DFT results

DFT-r2SCAN run on Ba1 Cu1 Ga2 Ir1 (P4/mmm, tetragonal) finished: plasma frequency = 2.80 eV, rms Fermi velocity = 4.64 ×10⁵ m/s, resistivity times mean free path = 34.8 ×10⁻¹⁶ Ω m², lowest plasma frequency = 2.42 eV, highest plasma frequency = 2.98 eV, resistivity times mean free path along best axis = 33.4 ×10⁻¹⁶ Ω m²
DFT-r2SCAN run on As1 Co1 P1 (P21/c, monoclinic) finished: nearest neighbours (Co–P) = 2.19 Å, nearest neighbours (As–P) = 2.35 Å
r²SCAN+SOC run on Fe1 Hf1 Ir1 (Imma, orthorhombic) finished: spin magnetisation = 0.65 T
DFT-r2SCAN run on MgZnPtO4 (Imma) finished: electronic permittivity = 4.88, ionic permittivity = 4.55, refractive index = 2.21, birefringence = 0.328, reflectance below the gap = 0.142, electronic polarisability = 10.3 Å³ per formula unit
r²SCAN+rVV10 run on CuTa2S4 (P3m1) finished: exfoliation energy = 24.6 meV/Å², exfoliation energy = 34 meV/atom, exfoliation energy from a better stacking = 25.9 meV/Å², layer states at Fermi level = 0.31 per eV per atom, layer step in vacuum level = 0.07 eV
DFT-r2SCAN run on RbH2PO4·H2O (P21/c, monoclinic) finished: mean Bader basin volume (Rb) = 26.5 Å³, mean Bader basin volume (H) = 1.7 Å³, mean Bader basin volume (P) = 2.9 Å³, mean Bader basin volume (O) = 18.0 Å³
r²SCAN+rVV10 with HSE06 band edges run on Pnma GdGaO3(110)/P2/c ScNbO4(010) heterostructure, lattice match 2 (remark: 4f levels left out) finished: valence offset (film less substrate) = 0.145 eV, conduction offset (film less substrate) = 0.833 eV
r²SCAN+rVV10 run on ordered In0.25Ga0.75Se (P63mc, hexagonal) finished: mean phonon frequency (In) = 127 cm-1, mean phonon frequency (Ga) = 169 cm-1, mean phonon frequency (Se) = 149 cm-1
DFT-r2SCAN run on LaNi2Rh3 (P6/mmm), (11-21) surface, no spin finished: surface energy = 1.93 J/m²
r²SCAN with HSE06 band edges run on ordered Hf0.5Zr0.5O2 (P-1, triclinic), Hf_i center (remark: further charges may be stable) finished: transition level above valence band (+1/0) = 4.49 eV, transition level below conduction band (+1/0) = 0.89 eV
DFT-r2SCAN run on Zr2Co3Ga (P63/mmc) finished: wavelength (dip in reflectance) = 660 nm, reflectance (dip in reflectance) = 56 %
DFT-r2SCAN run on Al8 Pt1 Sc2 (P4/mmm, tetragonal) finished: unscreened plasma energy of free electrons = 4.82 eV, least unscreened plasma energy over polarisations = 3.00 eV, lowest plasmon = 16.28 eV, sunlight absorbed by an opaque piece = 42 %, daylight through a 10 nm film = 16 %, width of hyperbolic range = 0.00 eV
r²SCAN+rVV10 run on Br2 Po1 Pt1 (P21/m, monoclinic) finished: field gradient Vzz (Po) = -67.1 ×10²¹ V/m², field gradient's asymmetry (Po) = 0.05
MS2 run on B3 Ta1 Ti1 V1 (Imm2, orthorhombic) (remark: doubtful: it includes the strain energy of another functional's geometry) finished: formation energy = -0.45 eV per atom
DFT-r2SCAN run on CaEuCu2Sb2 (P-3m1) finished: magnetic moment = 1.17 μB per atom
r²SCAN+rVV10 run on Au3 Bi4 Y3 (I-43d, cubic) (remark: without LO-TO splitting) finished: highest zone-center phonon = 152 cm⁻¹
r²SCAN with HSE06 band edges run on monoclinic calcium gallate, Ca_Ga center, on the 4e position, fractional coordinates 0.3, 0.1, 0.89 (remark: further charges may be stable) finished: emission width at 300 K (electron capture at charge 0) = 0.74 eV
r²SCAN+SOC run on Ba1 Ca1 Sn1 (Pnma, orthorhombic), mobile electrons (remark: The undoped crystal's own electrons and holes change the coefficient by 10 μV/K or more up to 10¹⁸ per cm³ at 600 K and up to 10¹⁹ at 900 K, and the second set's often at heavier doping and lower temperature too. Those values hang on the gap, and on giving electrons and holes the same relaxation time. r2SCAN usually makes a gap too narrow. HSE06 gives these bands a gap of 0.57 eV) finished: highest power factor over relaxation time (with a coefficient of at least 100 microvolt per K, 300 K) = 3.0 ×10¹⁰ W/(m K² s), highest power factor over relaxation time (with a coefficient of at least 100 microvolt per K, 600 K) = 9.7 ×10¹⁰ W/(m K² s)
r²SCAN with HSE06 band edges run on perovskite calcium stannate, N_O center, 8d site (0.2, 0.55, 0.7) finished: unpaired electrons (charge +3) = 2, unpaired electrons (charge +2) = 1, unpaired electrons (charge +1) = 2, unpaired electrons (charge 0) = 1, unpaired electrons (charge -1) = 0.00
DFT-PBEsol run on B2 C1 S1 (I-42d, tetragonal) (remark: doubtful) finished: mean electronic relative permittivity = 7.880, long-wavelength refractive index (mean over directions) = 2.807
Boltzmann equation in r²SCAN+U run on Cd2 Ni1 O4 (P4122, tetragonal), temperature: 300 finished: mean lattice thermal conductivity at 300 K by the Boltzmann equation in r2SCAN+U = 4.16 W/(m K), lattice thermal conductivity in its worst direction at 300 K by the Boltzmann equation in r2SCAN+U = 4.01 W/(m K), ratio of the best direction's lattice thermal conductivity to the worst's at 300 K by the Boltzmann equation in r2SCAN+U = 1.11, mean width of the phonons, as a share of their frequency, at 300 K by the Boltzmann equation in r2SCAN+U = 2.07 %, share of the lattice thermal conductivity that is tunnelling between modes at 300 K by the Boltzmann equation in r2SCAN+U = 7.96 %
DFT-r2SCAN run on As1 Ge1 Na1 Rh2 (I4mm, tetragonal) finished: resistivity times mean free path along worst axis = 23.3 ×10⁻¹⁶ Ω m²
r²SCAN+rVV10 run on melt-quenched amorphous Ge17Se48Te35 (remark: a learned potential made the glass) finished: density = 4.80 g/cm³
r²SCAN+rVV10 run on ordered VGe0.25Sn0.75 (Amm2, orthorhombic) finished: formation energy = 0.43 eV per atom
vdW-DF-C09 run on Hf1 Pt2 S8 V1 (P2/m, monoclinic) finished: density of states within about 0.4 eV of the Fermi level = 0.415 states/eV per atom, spin polarisation near the Fermi level = 53.26 %, largest spin moment on one atom = 1.122 μB
r²SCAN+rVV10 run on Ag3 Cl6 Na2 Tl1 (C2/m, monoclinic) finished: electrons per atom (filled shells, Tl 6s) = 1.9, band centre from the valence band top (filled shells, Tl 6s) = -3.99 eV, electrons per atom (filled shells, Tl 6p) = 0.9, electrons per atom (filled shells, Ag 4d) = 9.9, band centre from the valence band top (filled shells, Ag 4d) = -2.31 eV, electrons per atom (filled shells, Cl 3p) = 5.6
DFT-HSE06 run on In1 La2 Sr1 (P4/mmm, tetragonal) finished: formation energy = -0.19 eV per atom
r²SCAN+rVV10 run on Cs3 Ga1 S3 (C2/m, monoclinic) finished: elastic constant (C44) = 11.1 GPa, elastic constant (C55) = 13.1 GPa, elastic constant (C66) = 0.6 GPa, elastic constant (C15) = -6.1 GPa, elastic constant (C25) = -0.5 GPa, elastic constant (C35) = 2.4 GPa
r²SCAN+U+rVV10 run on Cl6 Co1 Cs1 Rh1 (C2, monoclinic) finished: energy above hull = 45 meV/atom, density = 3.25 g/cm³
DFT-HSE06 run on Te6 Ti1 V1 Zr1 (Cm, monoclinic), (001) plane strained biaxially by +1.6% finished: density of states within about 0.2 eV of the Fermi level = 0.187 states/eV per atom, spin polarisation near the Fermi level = 6.77 %, largest spin moment on one atom = 1.985 μB
DFT-r2SCAN run on Si1 Ti3 (P63/mmc, hexagonal) finished: nearest neighbours (Ti–Ti) = 2.73 Å, nearest neighbours (Ti–Si) = 2.75 Å
DFT-r2SCAN run on Al1 Pd6 Zn5 (Immm, orthorhombic) finished: plasma frequency = 6.98 eV, rms Fermi velocity = 10.5 ×10⁵ m/s, resistivity times mean free path = 11.3 ×10⁻¹⁶ Ω m², lowest plasma frequency = 5.80 eV, highest plasma frequency = 8.69 eV, resistivity times mean free path along best axis = 7.62 ×10⁻¹⁶ Ω m²